Simulation summary

r2SCAN meta-GGA run on SrCa2Nb3O9 (space group P-3m1, No. 164) (remark: doubtful: the cell and its end members may not have kept one structure) finished: mixing energy relative to SrNbO3 and CaNbO3 in the Pm-3m structure = 0.368 meV atom⁻¹